First-principles data

- C₄H₆I₂N₂Zn (Cmcm, no. 63), under 0.5 GPa: rVV10 (remark: without LO-TO splitting) highest phonon wavenumber at q = 0 (without LO–TO splitting) 3061 1/cm